Simulation summary

At the r2SCAN+rVV10 level, monoclinic RhBa6P2Br3 (space group C2/m) shows a formation enthalpy of -1.61 eV per atom. According to r²SCAN, orthorhombic PtRhMo2 (space group Pmm2) has a formation enthalpy of -0.29 eV per atom. According to r2SCAN+SOC, tetragonal Al3AuTi4 (space group P4/mmm) has a formation enthalpy of -0.46 eV per atom. At the r²SCAN level, orthorhombic RhPdCoS4 (space group Imma) shows a formation enthalpy of -0.50 eV per atom. At the r²SCAN level, orthorhombic Hg3ZnSSe2Te (space group Pmm2) shows a formation enthalpy of -0.36 eV per atom. At the r²SCAN level, GaTa2V2Se8 (space group Imm2) shows a formation enthalpy of -0.95 eV per atom. At the r2SCAN+U level, triclinic Cu10MgO26P6 (space group P-1) shows a formation enthalpy of -1.77 eV per atom. At the GGA-PBEsol level, orthorhombic In3Zr3Mg2 (space group C222) shows a formation enthalpy of -0.12 eV per atom. At the r2SCAN+U level, orthorhombic NiRaO3 (space group Pnma) shows a formation enthalpy of -1.48 eV per atom. At the MS-PBEl level, Cs2RbKCd4P4 (space group C2/m) (remark: doubtful: it includes the strain energy of another functional's geometry) shows a formation enthalpy of -0.32 eV per atom. At the r²SCAN level, trigonal Al2Pd4Mg3 (space group P-3m1) shows a formation enthalpy of -0.73 eV per atom. According to SevenNet-0 (machine-learned potential), tetragonal CuPt2Sc (space group I4/mmm) has a formation enthalpy of -0.89 eV per atom. According to r²SCAN, skutterudite Os4SrSb12 has a formation enthalpy of -0.20 eV per atom. At the r²SCAN level, trigonal Ti8Hg4Mg8O11 (space group P-3m1) shows a formation enthalpy of -2.08 eV per atom. According to r²SCAN, monoclinic Na2Cu2P2O7F2 (space group C2/c) has a formation enthalpy of -2.13 eV per atom. According to GGA-PBEsol, monoclinic NbMo2VSe8 (space group P2/m) has a formation enthalpy of -0.52 eV per atom. At the MACE-MPA-0 (machine-learned potential) level, tetragonal MoReB2 (space group I-4m2) ((1+1) SL) shows a formation enthalpy of -0.34 eV per atom. At the r²SCAN level, tetragonal Ru5NbSi4 (space group P4/mmm) shows a formation enthalpy of -0.61 eV per atom. According to MS2, monoclinic Hg2MgS3 (space group Cc) (remark: doubtful: it includes the strain energy of another functional's geometry) has a formation enthalpy of -0.64 eV per atom. At the HSE level, orthorhombic InAg2SbSe4 (space group Cmme) (remark: doubtful: it includes the strain energy of another functional's geometry) shows a formation enthalpy of -0.30 eV per atom. According to MACE-MPA-0 (machine-learned potential), rhombohedral Zn4PbS3Se2 (space group R3m) has a formation enthalpy of -0.65 eV per atom. At the r2SCAN+rVV10 level, cubic AsTe (space group Fm-3m) shows a formation enthalpy of 0.12 eV per atom. At the r²SCAN level, tetragonal Pt3CoFe4 (space group I4/mmm) shows a formation enthalpy of -0.25 eV per atom. At the r²SCAN level, monoclinic InCu2Ca8 (space group C2/m) shows a formation enthalpy of -0.10 eV per atom.